Computed values

We ran r2SCAN+rVV10 and r2SCAN on HgIn<sub>4</sub>P<sub>4</sub>S in R3m and found that its strongest infrared line wavenumber is 304 cm^-1, its intensity of the strongest IR band is 1537 km/mol, its sum of IR intensities is 3974 km/mol and its highest longitudinal-optic (LO) polar mode frequency is 342 cm^-1.